DFT-HSE06 run on NbS (niobium monosulfide) [#109] finished: theoretical band gap Eg = 0.0 eV
DFT-r2SCAN run on Sc6Ga2C [P4/mmm] finished: theoretical band gap Eg = 0.0 eV
DFT-HSE06 run on CNZr2 [#59], at the lattice parameters of Nb2CN finished: theoretical band gap Eg = 0.0 eV
DFT-HSE06 run on Ba2ZnAs2 (barium zinc arsenide) [#72] finished: theoretical band gap Eg = 1.2 eV
DFT-HSE06 run on intermetallic CaTaNbRu3 [#139] finished: theoretical band gap Eg = 0.0 eV
DFT-HSE06 run on Mg2CdZnO4 (magnesium cadmium zinc oxide) [#47] finished: theoretical band gap Eg = 2.5 eV
DFT-HSE06 run on BFe2O5Sc [#55] finished: theoretical band gap Eg = 2.8 eV
DFT-HSE06 run on GeSi3H2Cl2 [Pm] finished: theoretical band gap Eg = 2.5 eV
SCAN0 run on WAlO4 (tungsten aluminum oxide) [#12], under +3% shear between [100] and [010] finished: theoretical band gap Eg = 3.3 eV
DFT-r2SCAN run on Zr4GaGeC2 [P-6m2] finished: theoretical band gap Eg = 0.0 eV
r2SCAN+rVV10 run on C18H24CuN6O6 [#2] finished: theoretical band gap Eg = 1.7 eV
DFT-HSE06 run on intermetallic LaRh2Zn5 [#71], (010)-oriented surface, slab thickness = 11.2 Å finished: theoretical band gap Eg = 0.0 eV
DFT-r2SCAN run on Rb8ZrMo6O24 [C2/m] finished: theoretical band gap Eg = 4.4 eV
DFT-HSE06 run on CsHo3Te5 (cesium holmium telluride) [#62] (remark: 4f levels left out) finished: theoretical band gap Eg = 1.4 eV
DFT-HSE06 run on CsK2Mg3H9 [R-3m] finished: theoretical band gap Eg = 3.7 eV
HISS+SOC run on half-Heusler lithium zinc arsenide, (110)-oriented surface, slab thickness = 4.2 Å finished: theoretical band gap Eg = 2.4 eV; vs measured: bulk LiZnAs (F-43m): band gap 1.5 eV (direct)